r2SCAN with HSE06 band edges predicts that a Be atom occupying an Al lattice site in berlinite (AlPO4) (remark: further charges may be stable) has a zero-phonon energy for electron capture at a centre of charge 0 of 5.12 eV, a Franck–Condon relaxation energy on electron trapping by the 0 charge state of 1.58 eV, an average phonon energy ⟨ħω⟩ for electron trapping at a defect of charge 0 of 99 meV, a S (Huang–Rhys, lower bound) for e⁻ capture at q = 0 of 16.0, a classical barrier for nonradiative electron capture in the 0 charge state of 1.98 eV and an emission peak energy for radiative electron capture in charge state 0 of 3.54 eV. r2SCAN with HSE06 band edges gives Ni on Ti's site in TiO2(B) in C2/m (site 4i at 0.1 0 0.21) a zero-phonon energy for electron capture at a centre of charge -1 of 2.29 eV, a Franck–Condon relaxation energy on electron trapping by the -1 charge state of 0.87 eV, an average phonon energy ⟨ħω⟩ for electron trapping at a defect of charge -1 of 80 meV, a S (Huang–Rhys, lower bound) for e⁻ capture at q = -1 of 10.8, a classical barrier for nonradiative electron capture in the -1 charge state of 0.58 eV and an emission peak energy for radiative electron capture in charge state -1 of 1.42 eV.